When SrNi2P4 [I4/mmm, tetragonal] is calculated with r2SCAN, the energy above hull is 0.0 meV/atom, the cohesive energy is 4.25 eV/atom, the states at Fermi level is 0.30 per eV per atom, the unenhanced Sommerfeld coefficient is 4.97 mJ/(mol K²) and the density is 4.62 g/cm³. We ran r2SCAN on In4GeS3 [I4/mmm, tetragonal] and found that its isochoric heat capacity (50 K) is 84.0 J/(mol K), its isochoric heat capacity (100 K) is 150.4 J/(mol K), its isochoric heat capacity (200 K) is 184.8 J/(mol K), its isochoric heat capacity (298 K) is 192.8 J/(mol K), its isochoric heat capacity (600 K) is 197.6 J/(mol K) and its isochoric heat capacity (1000 K) is 199.2 J/(mol K).